Formula; Space group; Theory; E above hull [meV per atom]; Cohesive energy [eV atom⁻¹]; Theoretical density [g cm⁻³]; Spin-orbit-corrected formation energy per atom [eV atom⁻¹]
cesium potassium tin fluoride Cs2KSn2F7; C2/m, monoclinic; r²SCAN; 91; 3.90; 4.14; -2.654
SrAl4Te7; Pmn21; r2SCAN+rVV10; 57; 3.62; 4.43; -0.735